## hexagonal FePtP (P-62m, no. 189)
PBE results
unit-cell volume (Z = 3): 125.9 Å³

## monoclinic Si4Se5S (C2/m, no. 12)
PBEsol results
unit cell volume: 397.2 Å³
number of formula units Z: 2

## tetragonal CaMgGe (P4/nmm, no. 129)
HSE06 results
conventional cell volume (6 atoms): 142.9 Å³

## tetragonal TiAgGe2 (P4/nmm, no. 129)
r2SCAN results
volume of the unit cell: 132.4 Å³
number of atoms in the cell: 8

## orthorhombic Ni2Al (Pnma, no. 62)
r2SCAN results
volume of the conventional unit cell (Z = 4): 134.6 Å³
volume per atom: 11.22 Å³

## rhombohedral KDySe2 (R-3m, no. 166)
r²SCAN+rVV10 results
unit cell volume (hexagonal axes): 340.4 Å³
number of atoms in the cell: 12

## ferberite (FeWO4) (P2/c)
vdW-DF-cx results
unit cell volume (Z = 2): 130.0 Å³

## bcc Fe (Im-3m, no. 229)
r2SCAN results
unit cell volume (2 atoms): 23.76 Å³

## monoclinic Ti4Pd3Si4 (Pm, no. 6)
r2SCAN results
unit cell volume (Z = 1): 170.8 Å³

## tetragonal Na2SnAs2 (P-4m2, no. 115)
r²SCAN+rVV10 results
volume of the unit cell: 123.0 Å³
number of formula units Z: 1

## monoclinic Nb6AlIn2C3 (Cm, no. 8)
HSE06 results
unit cell volume: 364.7 Å³
number of formula units Z: 2
volume per atom: 15.20 Å³

## anatase-type SnO2
PET-OMAD-S+D3(BJ) (machine-learned potential) results
volume of the unit cell (12 atoms): 162.5 Å³

## CdSn2I6 (C2/m)
r²SCAN+D3(BJ)-ATM results
unit cell volume: 721.3 Å³
number of formula units Z: 2
volume per atom: 40.07 Å³

## bcc Cs
SevenNet-0 (machine-learned potential) results
remark: doubtful: the result may have an error that comes from the set-up or the analysis
volume of the unit cell (2 atoms): 216.1 Å³
volume per atom: 108.1 Å³

## monoclinic Sn5B2O13 (P2, no. 3)
r2SCAN results
cell volume (40 atoms): 462.4 Å³
volume per atom: 11.56 Å³

## tetragonal CuGa3As2Se2 (P-4m2, no. 115)
PBEsol results
unit cell volume (8 atoms): 177.0 Å³
volume per atom: 22.12 Å³

## wurtzite InAs
r²SCAN+D3(BJ)-ATM results
cell volume: 112.6 Å³
number of atoms in the cell: 4

## trigonal HfZrTiO6 (P3m1, no. 156)
r2SCAN results
unit cell volume (9 atoms): 92.72 Å³

## rhombohedral Sc2SnSe (R-3m, no. 166)
MACE-MPA-0 (machine-learned potential) results
unit-cell volume (hexagonal axes): 271.2 Å³
number of formula units Z: 3
volume per atom: 22.60 Å³

## C32H28N2S4 (P-1)
r²SCAN+rVV10 results
volume of the conventional unit cell: 665.9 Å³
number of atoms in the cell: 66

## PdNi (C2/m)
PBE results
cell volume (8 atoms): 106.1 Å³

## tetragonal WBO4 (I-4, no. 82)
PBEsol results
unit cell volume (Z = 2): 197.3 Å³
volume per atom: 16.44 Å³

## monoclinic NiBO3 (C2/c, no. 15)
r²SCAN+rVV10 results
unit cell volume (Z = 8): 307.2 Å³

## cubic CuAl (Pm-3m, no. 221)
r2SCAN results
cell volume: 25.82 Å³
number of atoms in the cell: 2